DFT results

Hf3Ru3As2P (P-6) by PET-MAD-S 1.6 (machine-learned potential) => cell volume V (9 atoms) 141.1 Å³